CaMg2 in Fd-3m by DFT-r2SCAN -> ε_2^inter(3 eV) 6.2, ε_2^inter(5 eV) 2.7
CuPtTe4 in P2/m by r2SCAN+rVV10 -> ε_2^inter(3 eV) 9.0, ε_2^inter(5 eV) 7.9
orthorhombic Ca2Pt4Ge3 in Cmce by DFT-r2SCAN -> ε_2^inter(0.5 eV) 84, ε_2^inter(0.75 eV) 52, ε_2^inter(1 eV) 37, ε_2^inter(1.25 eV) 27, ε_2^inter(1.5 eV) 18, ε_2^inter(2 eV) 14
monoclinic Pt3AuB in C2/m by DFT-r2SCAN -> ε_2^inter(0.5 eV) 79, ε_2^inter(0.75 eV) 50, ε_2^inter(1 eV) 41, ε_2^inter(1.25 eV) 26, ε_2^inter(1.5 eV) 20, ε_2^inter(2 eV) 15
PdPt4Sb2 in P4/mmm by DFT-r2SCAN -> ε_2^inter(3 eV) 15, ε_2^inter(5 eV) 7.7
hexagonal YMgIr in P-62m by DFT-r2SCAN -> ε_2^inter(3 eV) 14, ε_2^inter(5 eV) 6.6
tetragonal Ni8In2As in P4/mmm by DFT-r2SCAN -> ε_2^inter(3 eV) 9.4, ε_2^inter(5 eV) 7.3
orthorhombic Mg8RuAg2 in Immm by DFT-r2SCAN -> ε_2^inter(0.5 eV) 64, ε_2^inter(0.75 eV) 46, ε_2^inter(1 eV) 41, ε_2^inter(1.25 eV) 32, ε_2^inter(1.5 eV) 24, ε_2^inter(2 eV) 25
monoclinic Ca3Al2Si4 in C2/m by DFT-r2SCAN -> ε_2^inter(0.5 eV) 12, ε_2^inter(0.75 eV) 10, ε_2^inter(1 eV) 7.7, ε_2^inter(1.25 eV) 12, ε_2^inter(1.5 eV) 23, ε_2^inter(2 eV) 21
cubic EuPtGe in P213 by DFT-r2SCAN -> ε_2^inter(3 eV) 13, ε_2^inter(5 eV) 5.3
Ni3RhB2 in C2/m by DFT-r2SCAN -> ε_2^inter(3 eV) 15, ε_2^inter(5 eV) 9.6
HfNi4B4 in P42/nmc by DFT-r2SCAN -> ε_2^inter(3 eV) 9.8, ε_2^inter(5 eV) 9.7
tetragonal SrRu2B2 in I4/mmm by DFT-r2SCAN -> ε_2^inter(0.5 eV) 28, ε_2^inter(0.75 eV) 13, ε_2^inter(1 eV) 8.5, ε_2^inter(1.25 eV) 6.5, ε_2^inter(1.5 eV) 7.9, ε_2^inter(2 eV) 8.2
trigonal Ti6N in P-31m by DFT-r2SCAN -> ε_2^inter(0.5 eV) 53, ε_2^inter(0.75 eV) 49, ε_2^inter(1 eV) 37, ε_2^inter(1.25 eV) 32, ε_2^inter(1.5 eV) 29, ε_2^inter(2 eV) 25
orthorhombic MnFe in Pmmn by DFT-r2SCAN -> ε_2^inter(0.5 eV) 12, ε_2^inter(0.75 eV) 22, ε_2^inter(1 eV) 34, ε_2^inter(1.25 eV) 33, ε_2^inter(1.5 eV) 42, ε_2^inter(2 eV) 24
orthorhombic TaNb12Au3 in Pmmm by DFT-r2SCAN -> ε_2^inter(3 eV) 16, ε_2^inter(5 eV) 11